## Ti2ReCo2Be (No. 123)
DFT-r2SCAN results
maximum local magnetic moment: 1.15 μB
magnetization: 0.00 T
Fermi-level spin polarization magnitude: 0.00 %
ferromagnetic stabilization energy relative to the lowest competing magnetic order: -67.3 meV per magnetic atom

## CaLa2N (No. 164)
r2SCAN+rVV10 results
K0: 39 GPa

## Zr3GeO (Cmcm), neutral O vacancy, O-rich
DFT-r2SCAN results
unrelaxed E_form: 5.83 eV
total magnetic moment change ΔM: 0.0 μB

## In4As3P (No. 215), at 600 K
r2SCAN+rVV10 results
κ_lat: 11 W/(m·K)
monoisotopic lattice thermal conductivity: 11 W/(m·K)
κL at 100 nm grain size: 4.2 W/(m·K)
phonon thermal diffusivity Dph: 7.2 mm²/s
CV/V: 1.49 MJ/(m³ K)
specific-heat-weighted anharmonic phonon linewidth in percent of frequency: 2.2

## CuZn4 (No. 8)
DFT-r2SCAN results
Fermi-level DOS projected onto Cu 3d orbitals (per eV per Cu atom): 0.060
Fermi-level DOS projected onto Zn 3d orbitals (per eV per Zn atom): 0.005

## AgReBr6 (No. 148)
r2SCAN+rVV10 results
Vzz at the Br nucleus: 30.7 ×10²¹ V/m²
asymmetry parameter η of the Br EFG tensor: 0.35
magnitude of CQ(Br): 229 MHz
highest Br NQR frequency: 117 MHz

## MoO3 (No. 7), holes
HSE06+SOC results
S (900 K, doping 1e+18 cm⁻³): 878 uV/K
S (900 K, doping 1e+19 cm⁻³): 680 uV/K
S (900 K, doping 1e+20 cm⁻³): 482 uV/K
S (900 K, doping 1e+21 cm⁻³): 287 uV/K

## W7MoSe16 (No. 187), substitutional fluorine impurity at the selenium site, site 6n at 0.5 0.5 0.37
r2SCAN+rVV10 with HSE06 band edges results
emission linewidth at 300 K for electron capture by the +1 charge state: 0.32 eV